crystal, space group, theory, result
Cs2UI6, Fm-3m, r2SCAN+U, maximum sphere-projected spin moment 2.05 μB
ScTa2Fe3, P4/mmm, DFT (r2SCAN), maximum sphere-projected spin moment 1.42 μB
La2Fe2Si2N, C2/m, DFT (r2SCAN), maximum sphere-projected spin moment 2.03 μB
fluorite plutonium dioxide, -, r2SCAN+U, maximum sphere-projected spin moment 3.64 μB
Nb2Fe3Ru, R-3m, DFT (r2SCAN), maximum sphere-projected spin moment 2.66 μB
CrRuAs, P-62m, DFT (r2SCAN), maximum sphere-projected spin moment 3.25 μB
La2GeRuO8, C2, DFT (r2SCAN), maximum sphere-projected spin moment 0.85 μB
Sc2Ti, C2/m, DFT (r2SCAN), maximum sphere-projected spin moment 1.22 μB
CeNi2Al3, P6/mmm, DFT (r2SCAN), maximum sphere-projected spin moment 0.58 μB
Sc5ZrAl2, Pbam, DFT (r2SCAN), maximum sphere-projected spin moment 0.41 μB; E(best non-AM order) − E(best AM order) -20 meV per magnetic atom
Rh2VSi, I4/mmm, DFT (r2SCAN), maximum sphere-projected spin moment 1.14 μB
SrCu(TeO3)2, C2/c, r2SCAN+U, maximum sphere-projected spin moment 0.68 μB; E(best non-AM order) − E(best AM order) -3.2 meV per magnetic atom
Sc4CoPt, C2/c, DFT (r2SCAN), maximum sphere-projected spin moment 0.53 μB
NiPd4Al, Cmmm, DFT (r2SCAN), maximum sphere-projected spin moment 0.89 μB
Zr2CoPt, Amm2, DFT (r2SCAN), maximum sphere-projected spin moment 1.07 μB
LaZrSb, I4/mmm, r2SCAN+rVV10, maximum sphere-projected spin moment 0.21 μB